Task: estimate the MACE-MPA-0 (machine-learned potential) result for the Y-Fe-Ni compound Y3FeNi2 (space group #123).
Answer: volume of the conventional unit cell (Z = 1) 117.5 Å³

Task: estimate the r²SCAN result for the protactinium arsenide PaAs2 (space group #129).
Answer: volume of the conventional unit cell (Z = 2) 131.1 Å³

Q: What does optB88-vdW give for the thallium bismuth telluride TlBiTe2 (space group #166)?
A: The volume of the conventional unit cell (hexagonal axes) is 442.9 Å³ and the number of atoms in the cell is 12.

Task: estimate the MS-PBEl result for vacancy-ordered double perovskite Cs2ZrBr6.
Answer: volume of the conventional unit cell (Z = 4) 1528 Å³

Q: What does r²SCAN give for Li5AsO (space group Pnma)?
A: The volume of the conventional unit cell is 342.4 Å³, the number of formula units Z is 4 and the volume per atom is 12.23 Å³.

Q: What does HSE give for the Ti-Mn-Tl-Sn compound Ti6Mn3TlSn2 (space group #65)?
A: The volume of the conventional unit cell is 387.0 Å³, the number of formula units Z is 2 and the volume per atom is 16.12 Å³.

Task: estimate the HSE result for CsCl-type YSb (space group Pm-3m).
Answer: volume of the conventional unit cell (Z = 1) 54.55 Å³

Task: estimate the r²SCAN result for KNi4Se3 (space group P4/mmm).
Answer: volume of the conventional unit cell (Z = 1) 141.7 Å³

Q: What does PET-OMAD-S (machine-learned potential) give for V5S4 (space group I4/m)?
A: The volume of the conventional unit cell is 244.6 Å³ and the number of formula units Z is 2.

Q: What does r²SCAN give for scheelite CeNbO4?
A: The volume of the conventional unit cell (Z = 4) is 331.2 Å³.

Task: estimate the r²SCAN+D3(BJ) result for In3Ga3STe5 (space group Cm).
Answer: volume of the conventional unit cell 752.5 Å³ and number of atoms in the cell 24

Q: What does r²SCAN give for LiCaClF2 (space group #129)?
A: The volume of the conventional unit cell is 157.4 Å³ and the number of atoms in the cell is 10.

Q: What does r²SCAN+U give for AmMo(PO4)2 (space group #12)?
A: The volume of the conventional unit cell (24 atoms) is 308.9 Å³ and the volume per atom is 12.87 Å³.

Q: What does r²SCAN give for the Ba-Pd-Pt compound BaPdPt2 (space group #166)?
A: The volume of the conventional unit cell (hexagonal axes, Z = 9) is 729.4 Å³.

Q: What does PBE+U give for the magnesium nickel oxide Mg4Ni6O13 (space group #42)?
A: The volume of the conventional unit cell (Z = 4) is 1231 Å³ and the volume per atom is 13.38 Å³.

Task: estimate the GGA-PBEsol result for chalcopyrite CuGaTe2 (space group I-42d).
Answer: volume of the conventional unit cell (16 atoms) 428.9 Å³

Q: What does r²SCAN give for the Zr-Fe-Ru compound Zr4FeRu3 (space group #123)?
A: The volume of the conventional unit cell (8 atoms) is 136.5 Å³.

Q: What does GGA-PBE give for Y2AsTe2S (space group #164)?
A: The volume of the conventional unit cell (Z = 1) is 153.6 Å³.

Task: estimate the SevenNet-l3i5 (machine-learned potential) result for Au3SbS3 (space group #161).
Answer: volume of the conventional unit cell (hexagonal axes) 1004 Å³, number of atoms in the cell 42 and volume per atom 23.90 Å³

Q: What does GGA-PBEsol give for the strontium palladium tin silicide SrPdSn2Si (space group #107)?
A: The volume of the conventional unit cell (Z = 2) is 229.3 Å³.

Task: estimate the PET-MAD-S 1.6 (machine-learned potential) result for the iridium antimonide IrSb2 (space group #225).
Answer: volume of the conventional unit cell (Z = 4) 269.4 Å³

Q: What does HSEsol give for KLiGeF6 (space group #163)?
A: The volume of the conventional unit cell is 255.2 Å³ and the number of atoms in the cell is 18.

Q: What does r²SCAN+rVV10 give for GeSiS3 (space group P21/c)?
A: The volume of the conventional unit cell is 463.8 Å³ and the number of formula units Z is 4.

Task: estimate the MACE-MPA-0 (machine-learned potential) result for GeSb2Te4 (space group #119).
Answer: volume of the conventional unit cell 449.2 Å³ and number of atoms in the cell 14

Q: What does GGA-PBE give for LuNbC2 (space group R-3m)?
A: The volume of the conventional unit cell (hexagonal axes) is 150.5 Å³, the number of atoms in the cell is 12 and the volume per atom is 12.55 Å³.

Task: estimate the HISS result for Ca2Au4ZnGaIn2 (space group C222).
Answer: volume of the conventional unit cell (Z = 2) 443.3 Å³ and volume per atom 22.16 Å³

Q: What does mBEEF give for the potassium lithium fluoride KLi2F3 (space group #71)?
A: The volume of the conventional unit cell is 137.9 Å³ and the number of atoms in the cell is 12.

Q: What does EAM (force field) give for the Al-Cu compound AlCu (space group #194) (remark: doubtful: it relaxed to a cell whose proportions differ from the given one's by over 8%)?
A: The volume of the conventional unit cell (4 atoms) is 57.61 Å³.

Task: estimate the GGA-PBEsol result for the zinc oxide ZnO (space group #216).
Answer: volume of the conventional unit cell (Z = 4) 94.77 Å³ and volume per atom 11.85 Å³

Task: estimate the WC result for NaAuHPS4 (space group #1).
Answer: volume of the conventional unit cell 180.8 Å³ and number of atoms in the cell 8

Q: What does GGA-PBEsol give for CaFeOTe (space group #11)?
A: The volume of the conventional unit cell is 154.5 Å³ and the number of atoms in the cell is 8.

Task: estimate the r²SCAN+SOC result for ordered AlAs0.75Sb0.25 (space group #115).
Answer: volume of the conventional unit cell (8 atoms) 195.4 Å³